Simulation summary

Hg2Cd2S3Te in P4mm
functional: TPSS
unit-cell volume (8 atoms): 195.0 Å³